Calculated properties

Crystal	Space group	Functional	Total magnetic moment per formula unit [μB]
CaGeSe$_{2}$	No. 6	r2SCAN	0.00
HgThF6	P-6m2	r2SCAN	0.00